First-principles data

Formula	Symmetry	Functional	Result
orthorhombic PdPt	Pmmn	HSE06 hybrid DFT	density of states within about 0.2 eV of the Fermi energy 1.075 states/eV per atom; ⟨v_F⟩ 4.816 10⁵ m/s
TaNbMo2	P4/mmm	r2SCAN meta-GGA	absorptive part of the interband relative permittivity at 0.5 eV 55; absorptive part of the interband relative permittivity at 0.75 eV 34; absorptive part of the interband relative permittivity at 1 eV 29; absorptive part of the interband relative permittivity at 1.25 eV 29; absorptive part of the interband relative permittivity at 1.5 eV 23; absorptive part of the interband relative permittivity at 2 eV 17
orthorhombic Cu5O4F	Pma2	r2SCAN meta-GGA	theoretical VBM–CBM gap 0.0 eV
tetragonal Al4Mg8Ba	I4/mmm	r2SCAN meta-GGA	theoretical VBM–CBM gap 0.0 eV